r2SCAN+rVV10 predicts that Al$_{0.63}$Si$_{0.37}$O$_{1.42}$N$_{0.18}$ glass (remark: a learned potential made the glass; this method failed its lab check; its conductivities tend to be low) has an Allen-Feldman thermal conductivity at 300 K of 1.25 W/(m K) and a heat diffusivity at 300 K of 0.561 mm²/s.
r2SCAN gives Li$_4$Lu$_2$O$_5$ (Cmmm) a calculated E$_{gap}$ of 3.07 eV.
r2SCAN+rVV10 predicts that P2S3 (Pmn21) (at 600 K) has a median group velocity v$_g$ of the heat carriers in the most thermally resistive direction of 1.7 km s⁻¹ and a median phonon scattering time for heat-carrying modes in the direction of poorest heat conduction of 4.8 ps.
HSE06 with spin–orbit coupling predicts that CoSbP (P2$_1$/c) has a 300 K thermoelectric power (TEP) without doping of 214 μV/K, a 600 K thermoelectric power (TEP) without doping of 128 μV/K and a 900 K thermoelectric power (TEP) without doping of 96 μV/K.
r2SCAN gives Y3MgNi2 (P4/mmm) a reflectivity at 450 nm of 44 %, a reflectivity at 550 nm of 47 %, a reflectivity at 633 nm of 48 % and a reflectivity at 650 nm of 48 %.
r2SCAN gives Ti2IrPtNi2Ga2 (P-4m2) a heat of formation of -0.69 eV atom⁻¹.
SCAN+rVV10 predicts that BaLi$_4$As$_2$ (R$\bar{3}$m) has a mean atomic volume of 20.3 Å^3/atom.
r2SCAN gives Mg$_3$Sb (I4/mmm) an absorptive part ε$_2$ of the interband dielectric function averaged from 800 to 2500 nm of 36.
r2SCAN with spin–orbit coupling gives ErPtSb (F-43m) (remark: The undoped crystal's own electrons and holes change the coefficient by 10 μV/K or more up to 10¹⁸ per cm³ at 300 K, up to 10¹⁹ at 600 K and up to 10¹⁹ at 900 K, and the second set's often at heavier doping and lower temperature too. Those values hang on the gap, and on giving electrons and holes the same relaxation time. In the DFT code and without spin-orbit coupling, HSE06 gives these bands a gap of 0.67 eV) an undoped Seebeck coefficient at 300 K in the density-of-states scattering model of -163 μV/K, an undoped Seebeck coefficient at 600 K in the density-of-states scattering model of -94 μV/K and an undoped Seebeck coefficient at 900 K in the density-of-states scattering model of -77 μV/K.
HSE06 predicts that a random alloy of As2Te1.111Se1.889 (C2/m) has an energy gap E$_g$ from the VBM to the CB valley at k ≈ (0.62, 0, −0.49) of 0.95 eV, an energy gap E$_g$ from the VBM to the CB valley at k ≈ (0.03, 0, 0.31) of 0.97 eV, an energy gap E$_g$ from the VBM to the CB valley at k ≈ (0.26, 0, −0.47) of 0.99 eV and a bandgap to the lowest conduction state at the zone-edge wave vector (1, 0, 0) of 1.13 eV.
r2SCAN predicts that Mg$_3$HfIr$_4$ (P4/mmm) has a heat of formation of -0.67 eV atom⁻¹.
r2SCAN predicts that the interface between largely disordered BeW and a-Al$_2$O$_3$, with 7 O/nm² at the interface (remark: a learned potential made the glass; this method failed its lab check) has an eWF of 4.762 eV.
WC predicts that MgHgCdS$_3$ (P3m1) has an electron effective mass m* of 0.10 m₀.
TASK gives a (11$\bar{2}$0) slab of CdInPS (R3m) (6.2 Å slab) a calculated smallest direct gap of 2.466 eV.
r2SCAN predicts that ZnAl$_2$TiO$_6$ (R3) has a directional harmonic mean hole mass ⟨1/m$_h$*⟩⁻¹ of 1.568 m₀ and a max. Γ phonon freq. (computed cell) of 722.0 cm⁻¹.
HSE06 gives a (100) slab of YScO$_2$S (P4mm) (top layer half a plane of YO, then ScOS, from the bulk band edges) a CBM depth below vacuum of 0.50 eV.
HSE03 gives K3ZnF6 (P-1) (-1.5% biaxial strain in the (001) plane) a mean atomic volume of 16.6 Å^3/atom.
r2SCAN gives a (111) slab of Co$_2$AlSi (Fm$\bar{3}$m) (top layer Al, then Co) an electron work function of 4.38 eV.
HSE06 gives TbAgSe$_2$ (I4$_1$md) a 900 K thermoelectric power (TEP) without doping of -121 μV/K.
PET-OMat-S (machine-learned potential) predicts that ZrNb4N5 (C2/m) has a lowest optical phonon frequency at Γ (imaginary shown as negative) of 90.96 cm⁻¹.
r2SCAN predicts that MnRuPtZn (F$\bar{4}$3m) has a modulus of elasticity in shear of 90.8 GPa, a modulus of elasticity in tension of 236 GPa, a Poisson's ratio of 0.30, a crystallographic density D$_x$ of 12.5 g cm⁻³, an inverse volume compressibility of 198 GPa and a universal anisotropy index (5G_V/G$_R$ + K$_V$/K$_R$ − 6) of 1.2.
r2SCAN+U gives Mg$_2$Ni$_2$RhO$_6$ (C2/m) a (ρλ)_max (worst transport axis) of 60.5 ×10⁻¹⁶ Ω m² and a spin polarisation of the current of 100 %.
r2SCAN gives NdNiGa (Pnma) a T$_c$ (μ* = 0.10, no 4f moments) of 1.8 K and a T$_c$ (μ* = 0.16, no 4f moments) of 0.58 K.
r2SCAN predicts that Sc$_2$Hf$_2$Al (Cmcm) has an Al-site V$_{zz}$ of 0.69 ×10²¹ V/m², an asymmetry parameter of the electric field gradient at Al of 0.21, a magnitude of C$_Q$(Al) of 2.45 MHz and a highest ν$_{NQR}$(Al) of 0.729 MHz.